DFT results

When Si: the Si(001) surface with 2 Br and 2 Si added, structure 284c95 is calculated with PBEsol, the total energy change from the initial state is -1.63 eV.